Calculated properties

| formula | symmetry | theory | computed Eg [eV] |
|---|---|---|---|
| YAu3O6 | R-3 | r2SCAN meta-GGA | 1.62 |